Simulation summary

r2SCAN run on Cu₅Rh in C2/m finished: electric field gradient (EFG) Vzz at rhodium nuclei = -1.88 ×10²¹ V/m², quadrupole asymmetry parameter for rhodium = 0.08